When the Pm3̄m strontium titanate (110) (distorted by relaxation)/single-layer molybdenum disulfide interface is calculated with r2SCAN+rVV10 (remark: an idealized interface; this method failed its lab check), the inverse interface capacitance with frozen ions is 11.0 m²/F and the added equivalent oxide thickness with frozen ions is 3.8 Å.